First-principles data

## Al2GeO4F2 in Pnma, no. 62, Al-on-Ge antisite, in the growth that favours it most
r²SCAN with HSE06 band edges results
remark: further charges may be stable
defect formation energy at the valence band maximum (q = -1): 3.14 eV

## Hf2GeSb in R3m, no. 160
r²SCAN results
bare Drude plasma energy: 3.30 eV
minimum unscreened ħω_p over polarizations: 2.15 eV
lowest plasmon energy ħω_pl: 17.93 eV
solar energy absorption of an opaque layer: 53 %
visible light transmission (VLT) through a 10 nm film: 25 %
spectral extent of optical hyperbolicity: 0.00 eV